- Sc7Ni3 [P63mc]: r²SCAN magnetic moment on the nickel atom 0.04 μ_B
- Co7Si [Fm-3m]: r²SCAN magnetic moment on the silicon atom -0.05 μ_B
- KPuGeO5 [C2/c]: r²SCAN magnetic moment on the plutonium atom 2.71 μ_B
- RbNa2NpI6 [R3]: r²SCAN+U magnetic moment on the neptunium atom 3.87 μ_B
- Fe4Ni7Pd [P-1]: r²SCAN magnetic moment on the palladium atom 0.30 μ_B
- Cs2NpO2Cl4 [C2/m]: r²SCAN+U magnetic moment on the neptunium atom 0.82 μ_B, magnetic moment on the oxygen atom -0.04 μ_B
- Ca8IrBi2 [C2/m]: r²SCAN magnetic moment on the iridium atom 0.12 μ_B
- Ni2CrSe6 [C2/m]: r²SCAN+rVV10 magnetic moment on the nickel atom 0.08 μ_B, magnetic moment on the chromium atom 2.73 μ_B
- LaCeAl2O6 [P4/mmm]: r²SCAN+U magnetic moment on the cerium atom 0.97 μ_B
- CaEu(CN2)Br2 [Cm]: r²SCAN magnetic moment on the europium atom 6.78 μ_B
- Ag6RuCl12 [R-3]: r²SCAN+rVV10 magnetic moment on the ruthenium atom 1.23 μ_B
- Cs2NbI2Br4 [I4/mmm]: r²SCAN+rVV10 magnetic moment on the niobium atom 0.69 μ_B
- V3MoFe2 [P4/mmm]: r²SCAN magnetic moment on the molybdenum atom 0.41 μ_B, magnetic moment on the iron atom 2.50 μ_B
- Pa2IBr8 [C2/m]: r²SCAN+rVV10 magnetic moment on the protactinium atom 0.47 μ_B
- C16H24N2NiO10S2 [P-1]: r²SCAN+rVV10 magnetic moment on the nickel atom 1.68 μ_B
- Co3NiN [Pm-3m]: r²SCAN magnetic moment on the cobalt atom 1.61 μ_B, magnetic moment on the nickel atom 0.78 μ_B, magnetic moment on the nitrogen atom 0.14 μ_B
- EuCuSeF [P4/nmm]: r²SCAN magnetic moment on the europium atom 6.74 μ_B
- TlCu2MnTe4 [I-42m]: r²SCAN+rVV10 magnetic moment on the copper atom -0.09 μ_B, magnetic moment on the manganese atom 4.14 μ_B, magnetic moment on the tellurium atom -0.05 μ_B
- Fe3Ni12Zn [P4/mmm]: r²SCAN magnetic moment on the zinc atom -0.05 μ_B
- CsNpGeI6 [C2]: r²SCAN+U magnetic moment on the neptunium atom 3.87 μ_B
- La2CrC2 [P42/mnm]: r²SCAN magnetic moment on the chromium atom 1.10 μ_B
- CuZn3W4O16 [P2]: r²SCAN+U magnetic moment on the copper atom 0.76 μ_B
- Ba4AgBi [C2/c]: r²SCAN magnetic moment on the silver atom 0.07 μ_B
- Cs3LiPu2Cl9 [P-3m1]: r²SCAN+rVV10 magnetic moment on the plutonium atom 5.03 μ_B